We ran DFT-PBEsol on Li5Br4F (R-3m, No. 166) and found that its volume of the unit cell (hexagonal axes) is 521.9 Å³ and its number of atoms in the cell is 30.

We ran PBE+rVV10L on TiSn2Te6 (P-3m1) and found that its volume of the unit cell (9 atoms) is 270.2 Å³.

When PbMg2F6 (P4/mmm, No. 123) is calculated with DFT-r2SCAN, the volume of the unit cell is 124.4 Å³ and the number of formula units Z is 1.

We ran r2SCAN50+SOC on SnPbCd2SeTe3 (Pm, No. 6) and found that its volume of the unit cell is 270.6 Å³ and its number of formula units Z is 1.

We ran optB88-vdW on TlAcTe2 (R-3m, No. 166) and found that its volume of the unit cell (hexagonal axes, Z = 3) is 483.5 Å³.

We ran DFT-r2SCAN on Zn4MoN4 (P2_1, No. 4) and found that its volume of the unit cell is 905.0 Å³, its number of atoms in the cell is 72 and its volume per atom is 12.57 Å³.

When β1-NiZn (P4/mmm, No. 123) is calculated with DFT-PBEsol, the volume of the unit cell (2 atoms) is 22.94 Å³ and the volume per atom is 11.47 Å³.

When In2Ga2STe3 (P3m1, No. 156) is calculated with BEEF-vdW, the volume of the unit cell is 272.5 Å³, the number of formula units Z is 1 and the volume per atom is 34.06 Å³.